## Cu3ScTe3 [R-3]
r2SCAN meta-GGA results
stiffness matrix element C11: 92.8 GPa
stiffness matrix element C12: 33.6 GPa
stiffness matrix element C13: 28.2 GPa
stiffness matrix element C33: 97.3 GPa
stiffness matrix element C44: 15.8 GPa
stiffness matrix element C14: 2.9 GPa

## IrRhZr2 [Pm]
r2SCAN meta-GGA results
stiffness matrix element C46: -3.7 GPa

## CNb [P63/mmc]
r2SCAN meta-GGA results
stiffness matrix element C11: 572 GPa
stiffness matrix element C12: 168 GPa
stiffness matrix element C13: 193 GPa
stiffness matrix element C33: 547 GPa
stiffness matrix element C44: 150 GPa

## C20H36NiS8 [P-1]
r²SCAN+rVV10 results
stiffness matrix element C44: 3.4 GPa
stiffness matrix element C55: 4.5 GPa
stiffness matrix element C66: 15.3 GPa
stiffness matrix element C14: 1.4 GPa
stiffness matrix element C15: 0.5 GPa
stiffness matrix element C16: 9.8 GPa

## AgAlZr6 [I4/mmm]
r2SCAN meta-GGA results
stiffness matrix element C11: 121 GPa
stiffness matrix element C12: 68.4 GPa
stiffness matrix element C13: 98.7 GPa
stiffness matrix element C33: 117 GPa
stiffness matrix element C44: 66.8 GPa
stiffness matrix element C66: 38.7 GPa

## CoFeRhS4 [P4122]
r2SCAN meta-GGA results
stiffness matrix element C11: 142 GPa
stiffness matrix element C12: 57.5 GPa
stiffness matrix element C13: 58.7 GPa
stiffness matrix element C33: 143 GPa
stiffness matrix element C44: 46.1 GPa
stiffness matrix element C66: 42.8 GPa

## Ge6Rh7Zr4 [Im-3m]
r2SCAN meta-GGA results
stiffness matrix element C11: 295 GPa
stiffness matrix element C12: 135 GPa
stiffness matrix element C44: 108 GPa

## Co4PtV [P6/mmm]
r2SCAN meta-GGA results
stiffness matrix element C11: 335 GPa
stiffness matrix element C12: 122 GPa
stiffness matrix element C13: 113 GPa
stiffness matrix element C33: 421 GPa
stiffness matrix element C44: 69.4 GPa

## ordered Zr0.5Ti0.5Sb [P21]
r2SCAN meta-GGA results
stiffness matrix element C11: 207 GPa
stiffness matrix element C12: 59.2 GPa
stiffness matrix element C13: 59.2 GPa
stiffness matrix element C22: 209 GPa
stiffness matrix element C23: 58.8 GPa
stiffness matrix element C33: 208 GPa

## O4SSn [P21/c]
r2SCAN meta-GGA results
stiffness matrix element C44: 8.9 GPa
stiffness matrix element C55: 9.8 GPa
stiffness matrix element C66: 15.0 GPa
stiffness matrix element C15: 3.7 GPa
stiffness matrix element C25: 2.8 GPa
stiffness matrix element C35: 6.0 GPa

## F8Li2SrTh [I-4]
r2SCAN meta-GGA results
stiffness matrix element C11: 91.0 GPa
stiffness matrix element C12: 48.6 GPa
stiffness matrix element C13: 53.3 GPa
stiffness matrix element C33: 129 GPa
stiffness matrix element C44: 30.4 GPa
stiffness matrix element C66: 25.6 GPa

## PBr5 [Pbcm]
r²SCAN+rVV10 results
stiffness matrix element C11: 18.8 GPa
stiffness matrix element C12: 9.7 GPa
stiffness matrix element C13: 6.0 GPa
stiffness matrix element C22: 17.8 GPa
stiffness matrix element C23: 9.8 GPa
stiffness matrix element C33: 11.8 GPa

## B5CaNaO9 [P21/c]
r2SCAN meta-GGA results
stiffness matrix element C44: 28.9 GPa
stiffness matrix element C55: 24.2 GPa
stiffness matrix element C66: 39.7 GPa
stiffness matrix element C15: 20.5 GPa
stiffness matrix element C25: 1.2 GPa
stiffness matrix element C35: -6.5 GPa

## N2SrZr [R-3m]
r2SCAN meta-GGA results
stiffness matrix element C11: 326 GPa
stiffness matrix element C12: 84.9 GPa
stiffness matrix element C13: 72.3 GPa
stiffness matrix element C33: 350 GPa
stiffness matrix element C44: 105 GPa
stiffness matrix element C14: 9.6 GPa

## F4O2Zn2 [C2/m]
r²SCAN+rVV10 results
stiffness matrix element C46: -0.5 GPa

## CaB5O7F3 [Cmc21]
r2SCAN meta-GGA results
stiffness matrix element C11: 197 GPa
stiffness matrix element C12: 9.4 GPa
stiffness matrix element C13: 16.8 GPa
stiffness matrix element C22: 107 GPa
stiffness matrix element C23: 17.0 GPa
stiffness matrix element C33: 77.2 GPa

## La4Ti3O12 [R-3]
r2SCAN meta-GGA results
stiffness matrix element C11: 306 GPa
stiffness matrix element C12: 119 GPa
stiffness matrix element C13: 98.2 GPa
stiffness matrix element C33: 249 GPa
stiffness matrix element C44: 65.3 GPa
stiffness matrix element C14: 19.0 GPa

## V9S8 [P1]
r2SCAN meta-GGA results
stiffness matrix element C44: 27.6 GPa
stiffness matrix element C55: 62.3 GPa
stiffness matrix element C66: 44.3 GPa
stiffness matrix element C14: 1.2 GPa
stiffness matrix element C15: -2.8 GPa
stiffness matrix element C16: -1.3 GPa

## NiAuBi3 [P21/m]
r²SCAN+rVV10 results
stiffness matrix element C46: 3.5 GPa

## AsIn2O5 [P-1]
r2SCAN meta-GGA results
stiffness matrix element C24: 11.3 GPa
stiffness matrix element C25: -1.0 GPa
stiffness matrix element C26: 1.7 GPa
stiffness matrix element C34: 15.6 GPa
stiffness matrix element C35: -3.5 GPa
stiffness matrix element C36: 7.0 GPa

## C14H12MnN2O4S [P-1]
r²SCAN+rVV10 results
stiffness matrix element C24: 0.7 GPa
stiffness matrix element C25: 0.2 GPa
stiffness matrix element C26: 0.4 GPa
stiffness matrix element C34: 3.4 GPa
stiffness matrix element C35: -1.8 GPa
stiffness matrix element C36: 1.3 GPa

## HfOTi2 [Cmmm]
r2SCAN meta-GGA results
stiffness matrix element C44: 86.0 GPa
stiffness matrix element C55: 110 GPa
stiffness matrix element C66: 103 GPa

## LaO9V3 [C2221]
r2SCAN meta-GGA results
stiffness matrix element C11: 117 GPa
stiffness matrix element C12: 41.8 GPa
stiffness matrix element C13: 12.7 GPa
stiffness matrix element C22: 75.7 GPa
stiffness matrix element C23: 3.3 GPa
stiffness matrix element C33: 69.8 GPa

## PrB3O6 [C2/c]
r2SCAN meta-GGA results
stiffness matrix element C44: 95.3 GPa
stiffness matrix element C55: 97.5 GPa
stiffness matrix element C66: 56.6 GPa
stiffness matrix element C15: 42.9 GPa
stiffness matrix element C25: 32.1 GPa
stiffness matrix element C35: 39.2 GPa